Simulation summary

Sc2SSe2 in Immm / PET-OMat-S+D3(BJ) (machine-learned potential) / shear modulus (VRH average): 34.92 GPa / E_VRH: 87.40 GPa / ν_VRH: 0.251 / longitudinal acoustic velocity (polycrystalline average): 5.017 km/s / speed of sound (shear waves, polycrystal): 2.891 km/s / θD from the mean sound velocity: 339.8 K
WGeSi in Cmmm / PET-OMat-S (machine-learned potential) / shear modulus (VRH average): 138.3 GPa / E_VRH: 333.7 GPa / ν_VRH: 0.207 / longitudinal acoustic velocity (polycrystalline average): 5.873 km/s / speed of sound (shear waves, polycrystal): 3.571 km/s / θD from the mean sound velocity: 481.4 K
MgGeAs2 in P-4m2, tetragonal / PET-OMat-S (machine-learned potential) / shear modulus (VRH average): 23.25 GPa / E_VRH: 60.35 GPa / elastic stiffness constant C11: 81.98 GPa / elastic stiffness constant C12: 23.93 GPa / elastic stiffness constant C13: 38.98 GPa / elastic stiffness constant C33: 81.45 GPa
Al2SSe2 in P-3m1, trigonal / rev-vdW-DF2 / shear modulus (VRH average): 18.45 GPa / E_VRH: 47.89 GPa / elastic stiffness constant C11: 124.4 GPa / elastic stiffness constant C12: 48.28 GPa / elastic stiffness constant C13: 9.15 GPa
NbSeSH in R3m, rhombohedral, 2 + 2 superlattice / SevenNet-0+D3(BJ) (machine-learned potential) / shear modulus (VRH average): 19.61 GPa / E_VRH: 54.02 GPa / elastic stiffness constant C11: 206.6 GPa / elastic stiffness constant C12: 162.1 GPa / elastic stiffness constant C13: 18.30 GPa / elastic stiffness constant C33: 58.54 GPa
Sc4Ni3PtSb4 in P-43m / PET-OMAD-S (machine-learned potential) / shear modulus (VRH average): 60.66 GPa / E_VRH: 153.4 GPa / maximum zone-centre vibrational frequency of the computational cell: 271.3 cm-1 / mixing enthalpy with respect to F-43m ScPtSb and F-43m ScNiSb: 9.438 meV per atom / ν_VRH: 0.264 / longitudinal acoustic velocity (polycrystalline average): 5.010 km/s
ordered Cs0.75Na0.25Se in Immm, orthorhombic / SevenNet-l3i5 (machine-learned potential) / shear modulus (VRH average): 4.71 GPa / E_VRH: 12.30 GPa / ν_VRH: 0.306 / longitudinal acoustic velocity (polycrystalline average): 2.136 km/s / speed of sound (shear waves, polycrystal): 1.129 km/s / θD from the mean sound velocity: 108.5 K
AgPd2Zn in P4/mmm, tetragonal, started as P4/mmm / PBEsol (remark: doubtful: differences from other cells or methods may come from unequal k-meshes, smearings or other settings) / shear modulus (VRH average): 50.73 GPa / E_VRH: 137.6 GPa
KMgZn3Bi3 in R3m, rhombohedral / PET-OMat-S (machine-learned potential) / shear modulus (VRH average): 9.55 GPa / E_VRH: 25.04 GPa / maximum zone-centre vibrational frequency of the computational cell: 241.1 cm-1 / ν_VRH: 0.311 / longitudinal acoustic velocity (polycrystalline average): 2.410 km/s / speed of sound (shear waves, polycrystal): 1.263 km/s
SrFe2O4 in Imma / PBEsol / shear modulus (VRH average): 46.12 GPa / E_VRH: 123.4 GPa / maximum site-projected spin moment: 3.414 μB / ν_VRH: 0.338 / longitudinal acoustic velocity (polycrystalline average): 6.102 km/s / speed of sound (shear waves, polycrystal): 3.020 km/s
Rb2Sn2PSb in P3m1 / MACE-MPA-0 (machine-learned potential) / shear modulus (VRH average): 14.46 GPa / E_VRH: 36.68 GPa / elastic stiffness constant C11: 45.39 GPa / elastic stiffness constant C12: 14.39 GPa / elastic stiffness constant C13: 18.15 GPa / elastic stiffness constant C33: 45.05 GPa
La2CuO2 in I4/mmm, tetragonal / SevenNet-l3i5 (machine-learned potential) / shear modulus (VRH average): 16.43 GPa / E_VRH: 44.85 GPa / elastic stiffness constant C11: 105.5 GPa / elastic stiffness constant C12: 56.51 GPa / elastic stiffness constant C13: 36.37 GPa / elastic stiffness constant C33: 60.44 GPa
CsK2OCl in P4/mbm, tetragonal / optB88-vdW / shear modulus (VRH average): 12.32 GPa / E_VRH: 31.36 GPa / elastic stiffness constant C11: 41.04 GPa / elastic stiffness constant C12: 14.51 GPa / elastic stiffness constant C13: 11.14 GPa / elastic stiffness constant C33: 51.38 GPa
Ba3TiS4O in R3m, rhombohedral / MACE-MPA-0 (machine-learned potential) / shear modulus (VRH average): 11.48 GPa / E_VRH: 31.75 GPa / elastic stiffness constant C11: 69.02 GPa / elastic stiffness constant C12: 47.46 GPa / elastic stiffness constant C13: 30.79 GPa / elastic stiffness constant C33: 56.73 GPa
Ga3AlP3N in R3m / PET-OMat-S (machine-learned potential) / shear modulus (VRH average): 49.52 GPa / E_VRH: 125.0 GPa / elastic stiffness constant C11: 153.0 GPa / elastic stiffness constant C12: 58.13 GPa / elastic stiffness constant C13: 42.01 GPa / elastic stiffness constant C33: 198.2 GPa
ordered Ge0.5Si0.5S2 in I-4, tetragonal / LDA / shear modulus (VRH average): 17.41 GPa / E_VRH: 43.22 GPa / elastic stiffness constant C11: 53.18 GPa / elastic stiffness constant C12: -0.88 GPa / elastic stiffness constant C13: 31.53 GPa
Ta3NbNi4Si4 in Pm, monoclinic / SevenNet-l3i5 (machine-learned potential) / shear modulus (VRH average): 77.25 GPa / E_VRH: 206.4 GPa / maximum zone-centre vibrational frequency of the computational cell: 395.1 cm-1 / mixing enthalpy with respect to Pnma NbNiSi and Pnma TaNiSi: -1.303 meV per atom / ν_VRH: 0.336 / longitudinal acoustic velocity (polycrystalline average): 5.587 km/s
CsRbNbVN4 in F-43m, cubic / BEEF-vdW / shear modulus (VRH average): 35.06 GPa / E_VRH: 93.85 GPa / elastic stiffness constant C11: 126.3 GPa / elastic stiffness constant C12: 82.06 GPa / elastic stiffness constant C44: 47.78 GPa / maximum zone-centre vibrational frequency of the computational cell: 1022 cm-1
InAlS3 in R3m, rhombohedral / PET-OMat-S+D3(BJ) (machine-learned potential) / shear modulus (VRH average): 21.12 GPa / E_VRH: 54.65 GPa / elastic stiffness constant C11: 110.9 GPa / elastic stiffness constant C12: 38.86 GPa / elastic stiffness constant C13: 23.27 GPa / elastic stiffness constant C33: 47.04 GPa
W2MoS5Se in Cm / PET-OMAD-S+D3(BJ) (machine-learned potential) / shear modulus (VRH average): 53.29 GPa / E_VRH: 131.1 GPa / ν_VRH: 0.230
Cd2HgZnSe4 in Cm / Stillinger-Weber (force field) / shear modulus (VRH average): 27.43 GPa / E_VRH: 70.82 GPa / ν_VRH: 0.291 / longitudinal acoustic velocity (polycrystalline average): 3.837 km/s / speed of sound (shear waves, polycrystal): 2.083 km/s / θD from the mean sound velocity: 232.1 K
Ge3SeS5 in R3, rhombohedral / rVV10 / shear modulus (VRH average): 21.89 GPa / E_VRH: 55.62 GPa / elastic stiffness constant C11: 131.8 GPa / elastic stiffness constant C12: 39.67 GPa / elastic stiffness constant C13: 16.50 GPa
Ba2AlNbO6 in Fm-3m, cubic / PET-OMAD-S (machine-learned potential) / shear modulus (VRH average): 96.29 GPa / E_VRH: 241.6 GPa / elastic stiffness constant C11: 257.2 GPa / elastic stiffness constant C12: 117.6 GPa / elastic stiffness constant C44: 119.4 GPa / maximum zone-centre vibrational frequency of the computational cell: 746.9 cm-1
Ba3SrAg4P2As2 in Cm / PET-OMat-S (machine-learned potential) / shear modulus (VRH average): 29.29 GPa / E_VRH: 72.96 GPa / maximum zone-centre vibrational frequency of the computational cell: 245.9 cm-1 / mixing enthalpy with respect to P-6m2 Sr2Ag2PAs and P-6m2 Ba2Ag2PAs: 3.601 meV per atom / ν_VRH: 0.245 / longitudinal acoustic velocity (polycrystalline average): 3.843 km/s